{"formula": "Ru-doped Ag at 450 K", "xc": "r2SCAN", "ΔG_seg (bulk → GB) [eV]": -0.042, "lowest site segregation energy ΔE_seg [eV]": -0.045, "solute misfit volume [Å^3]": -2.794}
{"formula": "Co in Cu at 450 K", "xc": "r2SCAN", "ΔG_seg (bulk → GB) [eV]": -0.057, "lowest site segregation energy ΔE_seg [eV]": -0.074, "solute misfit volume [Å^3]": 0.419}
{"formula": "Rh-doped Pd at 900 K", "xc": "r2SCAN", "ΔG_seg (bulk → GB) [eV]": -0.111, "lowest site segregation energy ΔE_seg [eV]": -0.174, "solute misfit volume [Å^3]": -1.306}